First-principles data

Within DFT (r2SCAN), Cu3Zn (space group Pm-3m) is found to have a mean Cu Bader volume of 12.0 Å3 and a mean Zn Bader volume of 11.7 Å3. PbCdF6 (space group R-3) was studied in DFT (r2SCAN), where its shortest Pb–F distance equals 2.08 Å and its shortest Cd–F distance equals 2.22 Å. C₂H₉Ag₂N₂S₃Sb (space group Pc) was studied in r²SCAN+rVV10 (remark: without LO-TO splitting), where its maximum zone-center phonon frequency (no LO-TO splitting) equals 3428 cm-1. Within hybrid DFT (HSE06), double perovskite IrPr₂LiO₆ (remark: 4f levels left out) is found to have a calculated band gap E_g of 1.56 eV. Within DFT (r2SCAN), V2PdN (space group R3m) is found to have a V 3d electron count per atom (filled states) of 3.7, a band center ε_3d − E_F of occupied V states of -2.59 eV, a Pd 4d electron count per atom (filled states) of 9.2, a band center ε_4d − E_F of occupied Pd states of -3.41 eV, a N 2p electron count per atom (filled states) of 4.1 and a band center ε_2p − E_F of occupied N states of -6.75 eV. ZrNH (space group P6̄2m) was studied in HSE06 with spin-orbit coupling where it matters, averaged at 300 K, over all directions, where its average hole effective mass (HSE06) equals 0.57 m₀. YSbI₆ (space group C2) was studied in hybrid DFT (HSE06), where its calculated band gap E_g equals 3.01 eV. Within r²SCAN+rVV10 and r²SCAN, monoclinic SiAs (space group C2/m) is found to have an electron polaron coupling constant α of 0.075, an electron-polaron binding energy E_b of 2.9 meV, a polaron effective mass m*_p (electron) of 0.38 m₀, a dimensionless Fröhlich hole–phonon coupling constant of 0.106, a binding energy of the hole polaron of 4.1 meV and a hole polaron effective mass of 0.59 m₀. A missing cadmium atom (v_Cd) in CdP₂ (space group Pna2₁) (at the allowed chemical potentials that minimize its formation energy) was studied in r²SCAN with HSE06 band edges (remark: further charges may be stable), where its E_f(q = +2, E_F = E_VBM) equals 3.38 eV, its E_f(q = 0, E_F = E_VBM) equals 3.01 eV, its E_f(q = -1, E_F = E_VBM) equals 3.22 eV and its E_f(q = -2, E_F = E_VBM) equals 3.79 eV. Within r²SCAN+rVV10, Tl2TiBr5Cl (space group I4mm) is found to have a principal component of the electric field gradient at the chlorine site of 5.86 ×10²¹ V/m², an EFG asymmetry (Cl) of 0.00, a modulus of the chlorine nuclear quadrupole coupling e²Qq/h of 11.6 MHz and a highest Cl NQR frequency of 5.79 MHz. amorphous Co57B33Ni10 was studied in DFT (r2SCAN) (remark: a learned potential made the glass), where its density (d) equals 7.954 g/cm³, its average coordination number equals 11.75, its mean bond length ⟨d⟩ equals 2.326 Å and its formation energy equals -0.030 eV per atom. Sn₂Pd₄Sr (space group P4₂/mnm) was studied in DFT (r2SCAN), where its ħω_p (intraband, unscreened) equals 4.24 eV, its smallest principal value of unscreened ħω_p equals 3.77 eV, its lowest volume plasmon energy E_p equals 12.07 eV, its localised surface plasmon Q factor (−ε_1/ε_2) for 633 nm light equals 0.62, its solar absorptance of an opaque sample equals 37 % and its T_lum (film thickness 10 nm) equals 34 %. Within DFT (r2SCAN), In₃CoBa (space group Pm3̄m) is found to have a formation enthalpy of -0.28 eV per atom. ordered Y₃GeTe₁.₅S₀.₅ (space group C2/m) was studied in r²SCAN+rVV10, where its rigidity modulus equals 46.2 GPa, its E equals 114 GPa, its Poisson ratio (ν) equals 0.23, its theoretical density equals 5.72 g/cm³, its inverse volume compressibility equals 71.7 GPa and its universal anisotropy factor A_U equals 0.87. InMnCsCl₄ (space group P2₁/m) was studied in r²SCAN+U+rVV10, where its modulus of the manganese nuclear quadrupole coupling e²Qq/h equals 10.9 MHz, its highest Mn NQR frequency equals 3.05 MHz, its principal component of the electric field gradient at the indium site equals -5.31 ×10²¹ V/m², its EFG asymmetry (In) equals 0.56, its modulus of the indium nuclear quadrupole coupling e²Qq/h equals 99.1 MHz and its highest In NQR frequency equals 16.1 MHz. Within DFT (r2SCAN), ReAcCaO₆ (space group P312) is found to have an Ac 6d electron count per atom (filled states) of 0.9, an Ac 6d-band center vs. VBM (occupied states) of -2.58 eV, an Ac 5f electron count per atom (filled states) of 0.4, an Ac 5f-band center vs. VBM (occupied states) of -1.89 eV, a Re 5d electron count per atom (filled states) of 3.8 and a Re 5d-band center vs. VBM (occupied states) of -4.65 eV. Within r²SCAN+rVV10 with HSE06 band edges, monoclinic Ga₂O₃(100) on tetragonal CuAlTe₂(001) is found to have a valence band offset (Ga₂O₃ relative to CuAlTe₂) of -1.90 eV and a conduction band offset (Ga₂O₃ relative to CuAlTe₂) of 0.160 eV. MnFrP (space group P4/nmm) was studied in r²SCAN+rVV10, where its shortest Mn–P distance equals 2.48 Å and its shortest Fr–P distance equals 3.53 Å. Within DFT (r2SCAN), Fr(O2)4 (space group Immm) is found to have a net magnetic moment μ of 0.11 Bohr magnetons per atom. Within DFT (PBEsol), AuCa₂N (space group R3m) is found to have a lowest ω_opt(Γ) (< 0 if imaginary) of 79.05 cm-1. Within DFT (r2SCAN), Hf₆N₅ (space group C2/m) is found to have an incompressibility of 251 GPa. ScZnLa₂S₅ (space group Cmc2₁) was studied in DFT (r2SCAN), where its principal component of the electric field gradient at the zinc site equals 7.28 ×10²¹ V/m², its EFG asymmetry (Zn) equals 0.06, its modulus of the zinc nuclear quadrupole coupling e²Qq/h equals 21.5 MHz, its highest Zn NQR frequency equals 6.44 MHz, its principal component of the electric field gradient at the scandium site equals 0.41 ×10²¹ V/m² and its EFG asymmetry (Sc) equals 0.65. AlGa₄Ni₃La₂ (space group P4̄m2) was studied in DFT (r2SCAN), where its interband contribution to ε_2 at 0.5 eV equals 68, its interband contribution to ε_2 at 0.75 eV equals 44, its interband contribution to ε_2 at 1 eV equals 32, its interband contribution to ε_2 at 1.25 eV equals 23, its interband contribution to ε_2 at 1.5 eV equals 22 and its interband contribution to ε_2 at 2 eV equals 15. Within DFT (r2SCAN), Y₅Sr (space group Amm2) is found to have a slope of ln(magnetic moment) vs. ln(volume) of 0.33 and an inverse volume compressibility of 34.0 GPa. Within MACE-MPA-0 (machine-learned potential), Sc₃GeSe₂ (space group Immm) is found to have a formation enthalpy of -1.41 eV per atom. N-type carriers in cubic SnCsCl₃ (space group Pm3̄m) was studied in r²SCAN with spin–orbit coupling (remark: The undoped crystal's own electrons and holes change the coefficient by 10 μV/K or more up to 10¹⁸ per cm³ at 900 K, and the second set's often at heavier doping and lower temperature too. Those values hang on the gap, and on giving electrons and holes the same relaxation time. r2SCAN usually makes a gap too narrow. HSE06 gives these bands a gap of 0.81 eV), where its largest ratio of power factor to scattering time at 300 K with a thermopower of at least 100 μV/K in magnitude equals 1.5 ×10¹⁰ W/(m K² s) and its largest ratio of power factor to scattering time at 600 K with a thermopower of at least 100 μV/K in magnitude equals 8.2 ×10¹⁰ W/(m K² s). GaZn₄Cu₄ (space group I4/mmm) was studied in DFT (r2SCAN), where its real part of the dielectric function at 633 nm equals -18 and its ε″(633 nm) equals 17. 3R-MoS2 (space group R3m) was studied in DFT (r2SCAN), where its electron-phonon contribution to the band gap temperature coefficient at 300 K (fixed lattice) equals -0.19 meV/K, its zero-point vibrational correction to the bandgap without lattice expansion equals -45 meV and its constant-volume vibrational band-gap renormalisation at 300 K equals -78 meV. PtNi₅ (space group Amm2) was studied in DFT (r2SCAN), where its Pt magnetic moment equals 0.35 μB. Within HSE06 with r²SCAN's spin-orbit shift, a phosphorene/PtS₂ van der Waals heterostructure is found to have a calculated E_g(PtS₂) of 2.62 eV and a calculated E_g(phosphorene) of 1.55 eV. Within DFT (r2SCAN), Pd8In2As (space group Immm) is found to have a shortest Pd–As distance of 2.39 Å, a shortest Pd–In distance of 2.74 Å and a nearest-neighbour Pd–Pd distance of 2.78 Å. Within PBEsol+DMFT, a neutral missing chlorine atom (v_Cl) (site 2 of 3) in HMnCl₃ (space group P1̄) (30-site supercell) (remark: not the ground state) is found to have a largest persistent d-electron local moment in the paramagnet of 4.872 μB and a largest instantaneous d-shell magnetic moment of 4.885 μB.